DFT results

Ga2Te3 (Cc) was studied in r2SCAN+rVV10 with HSE06 band edges, where its p-type Fermi-level pinning energy relative to the valence band maximum equals -0.25 eV and its n-type doping limit below the CBM equals 0.18 eV.